r2SCAN+rVV10 with HSE06 band edges predicts that ZrTe2/1L BiOI (remark: this method failed a lab check: a barrier's change between two contacts, against spectra) has an EF − Ev at the interface of 1.86 eV. r2SCAN predicts that PdCdSr3O6 (space group R-3c) has an electric field gradient (EFG) Vzz at strontium nuclei of -4.83 ×10²¹ V/m², a quadrupole asymmetry parameter for strontium of 0.55, an absolute value of the nuclear quadrupole coupling constant of strontium of 35.6 MHz, a highest pure quadrupole resonance frequency of strontium of 5.78 MHz, an electric field gradient (EFG) Vzz at cadmium nuclei of -9.92 ×10²¹ V/m² and a quadrupole asymmetry parameter for cadmium of 0.00. LDA gives an In4GeS3(100) slab (space group Pmmn) (8.3 Å film) a calculated band gap of 0.00 eV. r2SCAN+SOC predicts that V_As (q = 0) (site 3 of 3) in NiCu3Ca2As4 (space group P-4m2) (30-atom cell, from the pure elements) (remark: doubtful: it includes the strain energy of another functional's geometry) has an E_f of 3.30 eV.